DFT results

r²SCAN+rVV10 predicts that K4Y3US8 (R-3m) has a cell volume (hexagonal axes, 48 atoms) of 1245 Å³ and a volume per atom of 25.94 Å³.